Calculated properties

crystal & space group & system & theory & remark & result \\
\hline
HLiO₄S & P2₁/c, No. 14 & (010) slab, terminated by Li (out of LiO), with O (out of LiO) and O beneath, from the bulk band edges & r²SCAN+rVV10 & - & valence band maximum below the vacuum level 7.91 eV \\
O₄SeSi & P2₁/c, No. 14 & (100) slab & r²SCAN+rVV10 & perhaps lowered by a distortion & surface energy γ 0.45 J m⁻² \\
Au₂Sn & I4/mmm, No. 139 & (101) slab, film thickness 10.2 Å & HSE & doubtful: it includes the strain energy of another functional's geometry & surface energy γ 0.67 J m⁻² \\
GaS₂ & P4̄m2, No. 115 & - & optB86b-vdW & - & density 3.24 g/cm^3; E_hull (compound itself excluded from the hull) 254 meV per atom; DOS at E_F 0.41 per eV per atom \\
S₂Sn & Fd3̄m, No. 227 & fluorine at the sulfur position (FS) & DD-RSH-CAM & further charges may be stable & ε(+/−) − E_v 2.32 eV; E_c − ε(+/−) 0.19 eV \\
NaAlO2 & Pna21 & (110) surface, ending in NaO over Na & r²SCAN & - & energy of filled surface states above the top of the valence band 1.48 eV; depth of empty surface states below the conduction band minimum 0.30 eV; azimuthally averaged tensile surface stress 0.0 N/m \\
CuMgP & P6̄2m, No. 189 & - & LDA & doubtful: it includes the strain energy of another functional's geometry & formation energy -0.47 eV atom⁻¹ \\
LaOBr/BiITe van der Waals heterostructure & - & - & HSE06 with r²SCAN's spin-orbit shift & - & calculated energy gap of LaOBr 5.54 eV \\